## GaTi2C MAX phase in P63/mmc, substitutional lithium on the gallium site (Li_Ga), substituted fraction x = 1/8
MS-PBEl results
N(E) within ~0.4 eV of EF: 0.469 states/eV per atom

## Fe3Co3Ni2 in P2/m, 1 + 1 superlattice
GGA-PBEsol results
N(E) within ~0.4 eV of EF: 1.122 states/eV per atom
spin polarization near the Fermi level: -39.78 %
max. atomic spin moment ms: 2.509 μB

## W in Im-3m, substitutional lead (Pb_W), substituted fraction x = 1/54
r²SCAN+SOC results
remark: doubtful
N(E) within ~0.4 eV of EF: 0.421 states/eV per atom

## CoFeMn14 in P4/mmm, substitutional chromium on the manganese site (Cr_Mn) (site 1 of 5), substituted fraction x = 1/28
GGA-PBEsol results
remark: doubtful
N(E) within ~0.4 eV of EF: 1.302 states/eV per atom
spin polarization near the Fermi level: -4.92 %
M_tot per cell: 0.145 μB
max. atomic spin moment ms: 1.349 μB

## Cu4KS3 in P4/mmm
BLYP results
N(E) within ~0.4 eV of EF: 0.500 states/eV per atom

## Pd4Ti3 in R-3
LDA results
N(E) within ~0.4 eV of EF: 1.123 states/eV per atom

## Pd8Cd7AuBi2 in C2
HISS results
N(E) within ~0.4 eV of EF: 0.279 states/eV per atom

## Ni9TiZrY in R3m, -1% equibiaxial strain in (0001)
vdW-DF2 results
N(E) within ~0.4 eV of EF: 1.071 states/eV per atom

## AlMn2Si in Immm
HSE results
remark: doubtful: it relaxed to a cell whose proportions differ from the given one's by over 8%
N(E) within ~0.4 eV of EF: 0.454 states/eV per atom
spin polarization near the Fermi level: -35.86 %
max. atomic spin moment ms: 3.909 μB

## RuO2 in Pa-3, Lu substituting for Ru, 1 in 8
r²SCAN+D3(BJ) results
N(E) within ~0.4 eV of EF: 0.559 states/eV per atom

## RhZrMg in Pnma
r²SCAN+rVV10 results
N(E) within ~0.4 eV of EF: 0.574 states/eV per atom

## Ba2SrCa7Mg2 in I4mm
HSE results
N(E) within ~0.4 eV of EF: 0.898 states/eV per atom

## Ni4Ca2B4ON in Cmmm
optB88-vdW results
N(E) within ~0.4 eV of EF: 0.390 states/eV per atom

## VSiC2 in P3m1, -0.5% uniaxial strain along [11-20]
r²SCAN+D3(BJ)-ATM results
N(E) within ~0.4 eV of EF: 0.351 states/eV per atom

## SnSi2 in Pmna, +1% uniaxial strain along [010]
r²SCAN results
N(E) within ~0.4 eV of EF: 0.110 states/eV per atom
strain energy Es: 0.673 meV/atom
uniaxial stress σ (positive in tension): 0.990 GPa

## Sn4AlAg3Sr2 in C222, substitutional europium on the strontium site (Eu_Sr), substituted fraction x = 1/6
SOGGA results
N(E) within ~0.4 eV of EF: 0.490 states/eV per atom
spin polarization near the Fermi level: 46.30 %
M_tot per cell: 6.867 μB
max. atomic spin moment ms: 6.573 μB